DFT results

[DFT (PBE)] WCoPtNi [Pmmm, #47]: unit cell volume (4 atoms) = 52.57 Å³
[Stillinger-Weber (force field)] Cd5ZnSTe5 [P3m1, #156]: unit cell volume = 376.2 Å³, number of formula units Z = 1
[DFT (r2SCAN)] Zr3Pd2Zn [P4/mmm, #123]: unit cell volume = 110.9 Å³, number of formula units Z = 1
[PET-OMAD-S+D3(BJ) (machine-learned potential)] selenium (Se) [P3121, #152]: unit cell volume (3 atoms) = 67.17 Å³
[DFT-LDA] TaWMo2C4 [P3m1]: unit cell volume (Z = 1) = 81.86 Å³
[DFT (r2SCAN)] LiNd2S3 [Immm, #71]: unit cell volume = 274.0 Å³, number of formula units Z = 2
[DFT (PBEsol)] Pd5Ni2 [I4/mmm]: unit cell volume = 188.0 Å³, number of atoms in the cell = 14
[r2SCAN+rVV10] YSiTe3 [R-3, #148]: unit cell volume (hexagonal axes, 30 atoms) = 993.3 Å³, volume per atom = 33.11 Å³
[r2SCAN+rVV10] Ge2Sb2Se7 [Pmmn, #59]: unit cell volume = 610.7 Å³, number of atoms in the cell = 22
[HSE06+D3(BJ)] 1T-niobium diselenide [P-3m1, #164]: unit cell volume (Z = 1) = 59.82 Å³, volume per atom = 19.94 Å³
[DFT (r2SCAN)] HfZrPd2 [Pmmm]: unit cell volume = 73.68 Å³, number of atoms in the cell = 4
[DFT (r2SCAN)] ZnNbN [P3m1, #156]: unit cell volume = 78.42 Å³, number of formula units Z = 2
[DFT (PBEsol)] IrMo2Al [P4/mmm, #123]: unit cell volume (Z = 1) = 58.97 Å³
[r2SCAN+D3(BJ)] ReWMo2P4I4 [Pm, #6]: unit cell volume (Z = 1) = 268.3 Å³, volume per atom = 22.36 Å³
[PBE0] AgCuCdSiSe4 [I-4, #82]: unit cell volume = 386.7 Å³, number of atoms in the cell = 16
[hybrid DFT (HSE06)] Ho2TeSe2 [Fddd, #70]: unit cell volume = 2452 Å³, number of atoms in the cell = 80